First-principles data

We ran DFT-PBEsol on YScTa2O8 in P2 and found that its unit-cell volume (Z = 1) is 144.9 Å³.